PBE predicts that K4Ge(P2S6)2 [C2/c] has a cell volume of 2418 Å³ and a number of atoms in the cell of 84.
PBEsol predicts that CsLiGeF6 [C2] has a cell volume of 300.4 Å³ and a number of formula units Z of 2.
r2SCAN gives SnGe11 [C222] a cell volume (24 atoms) of 570.9 Å³.
r2SCAN predicts that CaSe2 [C2/m] has a cell volume of 179.0 Å³, a number of atoms in the cell of 6 and a volume per atom of 29.83 Å³.